r²SCAN gives S incorporated on the Ga site in a-Ga2O3 (mean over sites, Fermi level at the valence band's top, against orthorhombic S8 and α-Ga) (remark: the same calculation in HSE06 failed its lab check; a learned potential made the glass) a formation energy for q = +3 of -0.99 eV, a formation energy for q = +2 of 1.62 eV, a formation energy for q = +1 of 1.99 eV and a formation energy for q = 0 of 4.81 eV.